DFT results

| Compound | Functional | Remark | Result |
|---|---|---|---|
| Ni(111)–BiOI monolayer interface | r2SCAN+rVV10 | - | unrelaxed work of separation W_sep 0.701 J m⁻²; sheet-to-surface distance 2.51 Å; work function Φ of the contact 4.94 eV; vacuum level shift on adding the 2D layer -0.759 eV |
| PdTe2–ZrSe3 monolayer interface | r2SCAN+rVV10 | - | unrelaxed work of separation W_sep 0.289 J m⁻²; sheet-to-surface distance 3.457 Å; work function Φ of the contact 4.800 eV; vacuum level shift on adding the 2D layer 0.143 eV |
| monolayer GeSe on Bi(01-12) | r2SCAN+rVV10 | - | unrelaxed work of separation W_sep 0.442 J m⁻²; sheet-to-surface distance 3.232 Å; work function Φ of the contact 4.155 eV; vacuum level shift on adding the 2D layer 0.229 eV |
| Ru(0001)–MoSSe monolayer (S side down) interface | r2SCAN+rVV10 | - | unrelaxed work of separation W_sep 1.680 J m⁻²; sheet-to-surface distance 2.238 Å; work function Φ of the contact 5.153 eV; vacuum level shift on adding the 2D layer -0.856 eV |
| Mo(111)–TiS3 monolayer interface | r2SCAN+rVV10 | the sheet didn't stay whole | unrelaxed work of separation W_sep 5.359 J m⁻²; sheet-to-surface distance 1.567 Å; work function Φ of the contact 4.089 eV; vacuum level shift on adding the 2D layer 0.758 eV |
| Os(0001)–MoTe2 monolayer interface | r2SCAN+rVV10 | - | unrelaxed work of separation W_sep 1.49 J m⁻²; sheet-to-surface distance 2.59 Å; work function Φ of the contact 5.49 eV; vacuum level shift on adding the 2D layer -1.13 eV |
| V(110)–SnS2 monolayer interface | r2SCAN+rVV10 | the sheet didn't stay whole | unrelaxed work of separation W_sep 8.548 J m⁻²; sheet-to-surface distance 1.681 Å; work function Φ of the contact 4.999 eV; vacuum level shift on adding the 2D layer 1.135 eV |
| monolayer SnS2 on Pt(110) | r2SCAN+rVV10 | the sheet didn't stay whole | unrelaxed work of separation W_sep 2.205 J m⁻²; sheet-to-surface distance 1.90 Å; work function Φ of the contact 5.458 eV |
| monolayer PbI2 on Cu(110) | r2SCAN+rVV10 | - | unrelaxed work of separation W_sep 0.509 J m⁻²; sheet-to-surface distance 2.53 Å; work function Φ of the contact 4.45 eV; vacuum level shift on adding the 2D layer -0.578 eV |
| Sc(10-10)–MoSe2 monolayer interface | r2SCAN+rVV10 | the sheet didn't stay whole | unrelaxed work of separation W_sep 3.742 J m⁻²; sheet-to-surface distance 1.64 Å; work function Φ of the contact 3.674 eV; vacuum level shift on adding the 2D layer 1.061 eV |
| ZrTe2–BiOI monolayer interface | r2SCAN+rVV10 | - | unrelaxed work of separation W_sep 0.217 J m⁻²; sheet-to-surface distance 3.682 Å; work function Φ of the contact 5.040 eV; vacuum level shift on adding the 2D layer -0.093 eV |
| W(100)–antimonene monolayer interface | r2SCAN+rVV10 | the sheet didn't stay whole | unrelaxed work of separation W_sep 4.522 J m⁻²; sheet-to-surface distance 1.922 Å; work function Φ of the contact 4.220 eV; vacuum level shift on adding the 2D layer 0.270 eV |
| monolayer MoSSe (S side down) on Rh(100) | r2SCAN+rVV10 | - | unrelaxed work of separation W_sep 1.99 J m⁻²; sheet-to-surface distance 2.04 Å; work function Φ of the contact 5.20 eV; vacuum level shift on adding the 2D layer -0.833 eV |
| Cr(110)–HfSe2 monolayer interface | r2SCAN+rVV10 | the sheet didn't stay whole | unrelaxed work of separation W_sep 2.426 J m⁻²; sheet-to-surface distance 2.169 Å; work function Φ of the contact 5.029 eV; vacuum level shift on adding the 2D layer -0.234 eV |
| Re(10-10)–phosphorene monolayer interface | r2SCAN+rVV10 | - | unrelaxed work of separation W_sep 3.973 J m⁻²; sheet-to-surface distance 1.634 Å; work function Φ of the contact 4.833 eV; vacuum level shift on adding the 2D layer -0.059 eV |
| Hf(10-10)–MoTe2 monolayer interface | r2SCAN+rVV10 | - | unrelaxed work of separation W_sep 1.734 J m⁻²; sheet-to-surface distance 2.409 Å; work function Φ of the contact 4.004 eV; vacuum level shift on adding the 2D layer 0.398 eV |
| VSe2–InSe monolayer interface | r2SCAN+rVV10 | - | unrelaxed work of separation W_sep 0.249 J m⁻²; sheet-to-surface distance 3.415 Å; work function Φ of the contact 5.225 eV; vacuum level shift on adding the 2D layer -0.100 eV |
| graphite–PtTe2 monolayer interface | r2SCAN+rVV10 | - | unrelaxed work of separation W_sep 0.297 J m⁻²; sheet-to-surface distance 3.629 Å; work function Φ of the contact 4.116 eV; vacuum level shift on adding the 2D layer 0.341 eV |
| monolayer phosphorene on Co(0001) | r2SCAN+rVV10 | the sheet didn't stay whole | unrelaxed work of separation W_sep 3.440 J m⁻²; sheet-to-surface distance 1.817 Å; work function Φ of the contact 5.057 eV; vacuum level shift on adding the 2D layer -0.464 eV |
| TiS2–MoSe2 monolayer interface | r2SCAN+rVV10 | - | unrelaxed work of separation W_sep 0.299 J m⁻²; sheet-to-surface distance 3.32 Å; work function Φ of the contact 5.94 eV; vacuum level shift on adding the 2D layer -0.400 eV |
| Ir(111)–Bi2Se3 monolayer interface | r2SCAN+rVV10 | - | unrelaxed work of separation W_sep 1.181 J m⁻²; sheet-to-surface distance 2.363 Å; work function Φ of the contact 5.632 eV; vacuum level shift on adding the 2D layer -0.767 eV |
| NbS2–Bi2Se3 monolayer interface | r2SCAN+rVV10 | - | unrelaxed work of separation W_sep 0.276 J m⁻²; sheet-to-surface distance 3.20 Å; work function Φ of the contact 6.29 eV; vacuum level shift on adding the 2D layer -0.371 eV |
| graphite–MoSi2N4 monolayer interface | r2SCAN+rVV10 | - | unrelaxed work of separation W_sep 0.364 J m⁻²; sheet-to-surface distance 3.29 Å; work function Φ of the contact 4.31 eV; vacuum level shift on adding the 2D layer 0.145 eV |
| monolayer WSe2 on Ru(11-20) | r2SCAN+rVV10 | - | unrelaxed work of separation W_sep 1.45 J m⁻²; sheet-to-surface distance 2.27 Å; work function Φ of the contact 4.44 eV; vacuum level shift on adding the 2D layer -0.131 eV |
| monolayer SnS2 on ZrSiS | r2SCAN+rVV10 | - | unrelaxed work of separation W_sep 0.247 J m⁻²; sheet-to-surface distance 3.332 Å; work function Φ of the contact 4.826 eV; vacuum level shift on adding the 2D layer 0.390 eV |
| monolayer SnS on IrTe2 | r2SCAN+rVV10 | - | unrelaxed work of separation W_sep 0.408 J m⁻²; sheet-to-surface distance 3.155 Å; work function Φ of the contact 5.140 eV |
| monolayer ZrSe3 on Pt3Sn(111) | r2SCAN+rVV10 | the sheet didn't stay whole | unrelaxed work of separation W_sep 1.296 J m⁻²; sheet-to-surface distance 2.622 Å; work function Φ of the contact 5.027 eV; vacuum level shift on adding the 2D layer -0.084 eV |
| Sb(0001)–MoSe2 monolayer interface | r2SCAN+rVV10 | - | unrelaxed work of separation W_sep 0.266 J m⁻²; sheet-to-surface distance 3.47 Å; work function Φ of the contact 4.23 eV; vacuum level shift on adding the 2D layer -0.0182 eV |
| NiAl(110)–PtSe2 monolayer interface | r2SCAN+rVV10 | - | unrelaxed work of separation W_sep 1.074 J m⁻²; sheet-to-surface distance 2.331 Å; work function Φ of the contact 4.901 eV; vacuum level shift on adding the 2D layer 0.013 eV |
| 1T-TaS2–SnS2 monolayer interface | r2SCAN+rVV10 | - | unrelaxed work of separation W_sep 0.243 J m⁻²; sheet-to-surface distance 3.302 Å; work function Φ of the contact 5.189 eV; vacuum level shift on adding the 2D layer 0.091 eV |
| 1T-TaSe2–WSSe monolayer (S side down) interface | r2SCAN+rVV10 | - | unrelaxed work of separation W_sep 0.294 J m⁻²; sheet-to-surface distance 3.357 Å; work function Φ of the contact 4.827 eV |
| Rh(110)–GaSe monolayer interface | r2SCAN+rVV10 | - | unrelaxed work of separation W_sep 1.23 J m⁻²; sheet-to-surface distance 2.25 Å; work function Φ of the contact 4.52 eV |